With r²SCAN, we obtain for a (001)-oriented surface of orthorhombic Mo2BeB in Amm2, #38 a surface energy γ of 3.03 J/m².

Calculations on the (010) surface of Co2B in Fddd (ending in Co over Co2B2) with r²SCAN yield a surface energy γ of 2.77 J/m².

Calculations on a (010)-oriented surface of orthorhombic CsKPt2O4 in Amm2, #38 (7.6 Å thin film) with PBEsol yield a surface energy γ of 0.15 J/m².

With r²SCAN+rVV10, we obtain for a (021)-oriented surface of orthorhombic Cs2TiTe3 in Cmcm, #63 a surface energy γ of 0.30 J/m².

Calculations on a (010)-oriented surface of orthorhombic BaSi2O2N2 in Pbcn, #60 (terminated by N over Si) with r²SCAN yield a surface energy γ of 1.37 J/m².

Calculations on a (10-10)-oriented surface of hexagonal Sc2HfZn6 in P6/mmm, #191 (12.9 Å thin film) with optB88-vdW (remark: doubtful: it includes the strain energy of another functional's geometry) yield a surface energy γ of 1.57 J/m².

With MS-PBEl, we obtain for a (100)-oriented surface of tetragonal TaWMo in I4mm, #107 (12.7 Å thin film) (remark: doubtful: it includes the strain energy of another functional's geometry) a surface energy γ of 3.86 J/m².

With r²SCAN, we obtain for a (10-10)-oriented surface of Ni3Ti-type TiPd3 a surface energy γ of 1.93 J/m².

Calculations on a (010)-oriented surface of triclinic Nb48NiSi15 in P1, #1 (spin-paired calculation) with r²SCAN yield a surface energy γ of 2.55 J/m².

Calculations on a (11-20)-oriented surface of rhombohedral MgPb4S2Se3 in R3m, #160 (4.2 Å thin film) with HSE06 (remark: doubtful: the cells may differ in a second way, such as a distortion that only some of them made, so their differences needn't come from the stated change) yield a surface energy γ of 0.15 J/m².

Calculations on the (001) surface of KAl2GeAs in Pnma with r²SCAN+rVV10 yield a surface energy γ of 0.47 J/m².

Calculations on a (0001)-oriented surface of trigonal LaInTeO6 in P312, #149 (terminated by half a layer of La over 3 O) with r²SCAN yield a surface energy γ of 1.17 J/m².